Simulation summary

According to DFT-r2SCAN, Cd2SnSe3S (Cm) has a mean electronic dielectric constant ε∞ of 6.026 and a static refractive index n(0) averaged over directions of 2.455.
At the DFT-PBEsol level, ClI2Rb3 (Immm, No. 71) shows a mean electronic dielectric constant ε∞ of 2.740 and a static refractive index n(0) averaged over directions of 1.655.